Crystal & Symmetry & Theory & Zero-frequency electronic refractive index & Electronic contribution to the dielectric constant & Optical constant n at 589 nm & Long-wavelength Δn & 589 nm birefringence & Threshold energy for direct absorption of 1 per micrometer [eV] \\
\hline
trigonal Cl6PdScTl & P312 & r2SCAN+rVV10 shifted to the HSE06 gap & 1.94 & 3.78 & 2.05 & 0.004 & 0.023 & 2.49 \\